MgCd3Se4 (space group I-42m); phonons at Γ and the response to a field (r2SCAN+rVV10); static permittivity, as AMSET was given it 8.8; polar phonon's effective energy 26 meV
In$_7$Mg$_3$ (space group C2/m, no. 12); r²SCAN; width of hyperbolic range 0.00 eV; mean interband ε2 from 800 to 2500 nm 85
InRuPa (space group C2/m, no. 12); r²SCAN; interband ε2 (0.5 eV) 45; interband ε2 (0.75 eV) 33; interband ε2 (1 eV) 33; interband ε2 (1.25 eV) 28; interband ε2 (1.5 eV) 27; interband ε2 (2 eV) 18
IrGe2 (space group Fm-3m); PBEsol (remark: without LO-TO splitting); highest zone-center phonon frequency 182 cm-1